Simulation summary

Task: estimate the DFT (PBEsol) result for CoCuAl [F-43m].
Answer: cell volume V (Z = 4) 164.1 Å³